Simulation summary

| formula | symmetry | case | method | remark | result | measured |
|---|---|---|---|---|---|---|
| RbTlSrCl6 | P-31c | - | r2SCAN+rVV10 shifted to the HSE06 gap | - | onset of direct absorption at 1 per μm 3.96 eV; computed onset above band gap 0.05 eV; onset of direct absorption at 10 per μm 4.22 eV; direct absorption at 589 nm 0.00 per μm; efficiency of an ideal solar cell 0.5 μm thick by direct absorption 0.0 % | - |
| ScF3 | Pm-3m | - | DFT (r2SCAN) | - | energy above hull 0.0 meV/atom; cohesive energy 5.92 eV/atom; density 2.59 g/cm³ | cohesive energy = 5.86 eV per atom (heats of formation), density = 2.53 g/cm³ (293 K) |
| monoclinic C6H4O2NI | P21 | - | r2SCAN+rVV10 | - | electrons per atom (filled shells, N 2p) 1.8; band centre from the valence band top (filled shells, N 2p) -7.74 eV; electrons per atom (filled shells, I 5p) 4.9; band centre from the valence band top (filled shells, I 5p) -1.38 eV | - |
| zinc-blende Si0.5Ge0.5 | F-43m | (F_i + B_Si) complex, chemically ordered alloy | hybrid DFT (HSE06) | B_Si–F_i(0) can rearrange into a lower defect; B_Si–F_i can rearrange into a lower defect | transition level above valence band (0/-2) 0.89 eV; transition level below conduction band (0/-2) 0.21 eV | - |